Simulation summary

compound  space group  case  functional  remark  result
La3Ni7Au2  R-3m  -  r2SCAN  -  5d-projected electron count per Au site in the occupied bands 9.5; DOS-weighted average of E − E$_{F}$ over occupied Au 5d states -5.35 eV
UVF$_{6}$  Fm-3m, no. 225  -  r²SCAN+U  -  J$_{s}$ 0.38 T
NbMoSe$_{4}$  Amm2, no. 38  -  r²SCAN+D3(BJ)  -  density 6.564 g/cm^3; average nearest-neighbor distance ⟨d$_{NN}$⟩ 2.560 angstrom
CaSiTeO$_{6}$  P-31c, no. 163  -  r2SCAN  -  bulk modulus B$_{0}$ 130 GPa
AgZn$_{4}$Sn  F-43m, no. 216  -  r2SCAN  -  elastic tensor component C$_{11}$ 81.1 GPa; elastic tensor component C$_{12}$ 75.0 GPa; elastic tensor component C$_{44}$ 13.0 GPa
HgZn2Te3  Imm2  wavelength: 670, thickness: 2500, diameter: 30, bias: 5, gap: HSE06, bands: hse06  AMSET (on HSE06's bands)  -  electron mobility in the photodiode 732.6 cm² V⁻¹ s⁻¹; photodiode hole mobility μ$_{h}$ 58.4 cm² V⁻¹ s⁻¹
Sc4TeS5  C2/m  -  Boltzmann equation in r²SCAN  -  fraction of the phonon thermal conductivity carried by interband tunneling at 300 K (r2SCAN BTE) 5.00 %; average phonon linewidth-to-frequency ratio at 300 K from the Boltzmann transport equation with r2SCAN 1.80 %
Sr$_{2}$CuO$_{2}$(CO$_{3}$)  I4/m, no. 87  -  r²SCAN and HSE06  -  maximum polar-mode LO frequency ω$_{LO}$ 1580 cm⁻¹
InZr$_{3}$N$_{2}$  P6$_{3}$/mmc, no. 194  -  HSE06  -  theoretical band gap 0.0 eV
BaCaMgSbAs  Cmc2$_{1}$, no. 36  temp. 600 K  r²SCAN+rVV10  -  cutoff frequency for 50% of the phonon heat transport in 100 nm grains 46 cm⁻¹; cutoff frequency for 90% of the phonon heat transport in 100 nm grains 115 cm⁻¹
FeRuO$_{4}$  I4$_{1}$md, no. 109  couplings: orders-hse06, transition: Néel, kelvin: 300  HSE06 fit to orders, Monte Carlo  classical, and 604 K with the quantum factor  Néel temperature from HSE06 energy mapping 395 K
Cs$_{5}$CuPoO$_{2}$  P4/mmm, no. 123  -  r²SCAN+rVV10  -  valence-band separation E$_{v1}$ − E$_{v2}$ 0.00 eV
CrCo2Ni6  Fmmm  -  r2SCAN  -  magnetic moment per atom 0.4 μB per atom
CaAu$_{2}$Si  Cmcm, no. 63  -  r2SCAN  -  EFG tensor eigenvalue V$_{zz}$ for Ca -1.30 ×10²¹ V/m²; calcium electric field gradient (EFG) asymmetry parameter 0.60; magnitude of C$_{Q}$(Ca) 1.28 MHz; highest Ca NQR frequency 0.265 MHz; EFG tensor eigenvalue V$_{zz}$ for Si 1.41 ×10²¹ V/m²
magnesium hafnate  R-3, no. 148  -  PBEsol  -  bulk modulus B$_{0}$ 155 GPa
Cr$_{2}$NbV$_{3}$(PO$_{4}$)$_{6}$  P1, no. 1  -  r²SCAN+U  -  valence band edge splitting ΔE$_{v}$ between spin channels 0.44 eV; energy of the other spin channel's band edge above the conduction band minimum 0.00 eV